| Formula | Symmetry | Functional | Remark | Result |
|---|---|---|---|---|
| BiSc2Y2Te3 | Cmmm | PET-MAD-S 1.6 (machine-learned potential) | - | unit cell volume 448.1 Å³; number of formula units Z 2 |
| SnS2 | I-42d | MACE-MPA-0 (machine-learned potential) | - | unit cell volume 356.8 Å³; number of formula units Z 4 |
| C22H12S2 | P1 | r²SCAN+rVV10 | - | unit cell volume 730.8 Å³; number of atoms in the cell 72 |
| C8H3ClN3OS4 | Pna21 | r²SCAN+rVV10 | - | unit cell volume 1117 Å³; number of atoms in the cell 80 |
| Sn2SiGe3 | Cm | PET-OMat-S (machine-learned potential) | - | unit cell volume (12 atoms) 325.3 Å³ |
| InZrN2 | P4/mmm | PET-MAD-S 1.6 (machine-learned potential) | - | unit cell volume (4 atoms) 49.81 Å³; volume per atom 12.45 Å³ |
| wurtzite InP | P63mc | LDA | - | unit cell volume (Z = 2) 98.46 Å³; volume per atom 24.61 Å³ |
| Cu2O | Pn-3m | r²SCAN | - | unit cell volume (Z = 2) 76.54 Å³ |
| IrSrSi | P4/nmm | r²SCAN | - | unit cell volume (6 atoms) 148.0 Å³ |
| zinc-blende InN | - | PBEsol | - | unit cell volume (8 atoms) 124.2 Å³ |
| SnZnNa2S4 | I-42m | MACE-MPA-0+D3(BJ) (machine-learned potential) | - | unit cell volume 392.8 Å³; number of atoms in the cell 16 |
| ZnLa2O4 | Cmce | r²SCAN+rVV10 | - | unit cell volume (28 atoms) 388.4 Å³; volume per atom 13.87 Å³ |
| GeAs2S2Te2 | R3m | vdW-DF3-opt1 | - | unit cell volume (hexagonal axes, 21 atoms) 497.4 Å³ |
| Tm2O2CN2 | P-3m1 | r²SCAN | - | unit cell volume 92.19 Å³; number of formula units Z 1; volume per atom 13.17 Å³ |
| ordered Hf0.5Zr0.5GeO4 | I-4m2 | r²SCAN | - | unit cell volume 280.6 Å³; number of atoms in the cell 24; volume per atom 11.69 Å³ |
| double perovskite FeCrLa2O6 | R-3 | MACE-MPA-0+D3(BJ) (machine-learned potential) | - | unit cell volume (hexagonal axes) 365.4 Å³; number of atoms in the cell 30 |
| HfLi2Cs2Se4 | C222 | r²SCAN | - | unit cell volume (18 atoms) 578.6 Å³ |
| Ga4In7 | P-6m2 | r²SCAN | - | unit cell volume (Z = 1) 265.0 Å³ |
| rock-salt RbI | - | r²SCAN+rVV10 | - | unit cell volume (Z = 4) 391.8 Å³ |
| TiMoCo3Ga3 | P-4m2 | PBEsol | - | unit cell volume (8 atoms) 101.6 Å³ |
| GaFe2Mn | Fm-3m | vdW-DF-cx | not the ground state | unit cell volume 177.6 Å³; number of formula units Z 4 |
| MoWN2 | P3m1 | PBEsol | - | unit cell volume 46.10 Å³; number of formula units Z 1 |
| Pt | Fm-3m | GFN1-xTB (tight binding) | - | unit cell volume 69.25 Å³; number of atoms in the cell 4 |
| InY2N3 | P-3m1 | PBE | - | unit cell volume 170.1 Å³; number of atoms in the cell 12 |
| W24Mo7Sn | Fm-3m | PBEsol | - | unit cell volume (Z = 4) 2013 Å³; volume per atom 15.73 Å³ |
| Zn12As7Te2 | P1 | r²SCAN | - | unit cell volume 463.3 Å³; number of atoms in the cell 21; volume per atom 22.06 Å³ |
| AuTl2As | P63/mmc | PBEsol | - | unit cell volume (Z = 2) 213.7 Å³ |
| Sn2Al2AgLiSe8 | Imm2 | PET-OMat-S (machine-learned potential) | - | unit cell volume (28 atoms) 681.2 Å³; volume per atom 24.33 Å³ |
| cubic CaSiO3 perovskite | - | r²SCAN | - | unit cell volume (5 atoms) 45.55 Å³ |
| Zn9Al2Ga | P-1 | r²SCAN | - | unit cell volume 180.2 Å³; number of atoms in the cell 12 |
| CuNbZr | P4/nmm | r²SCAN | - | unit cell volume (6 atoms) 105.0 Å³; volume per atom 17.50 Å³ |
| Rb5CsO6 | Imm2 | PBE+D3(BJ) | - | unit cell volume (24 atoms) 551.7 Å³ |